Q: What does r2SCAN+rVV10 give for ordered CuGa₀.₅Al₀.₅Te₂ (I4̄)?
A: The equilibrium crystal shape (ECS) elongation is 1.17, the equilibrium crystal shape (ECS) flatness is 1, the proportion of the equilibrium particle surface occupied by the dominant facet type is 43 %, the mean specific surface energy of the Wulff polyhedron is 0.541 J m⁻², the formation energy at a particle size of 5 nm is -0.240 eV/atom and the Wadell sphericity of the Wulff polyhedron is 0.93.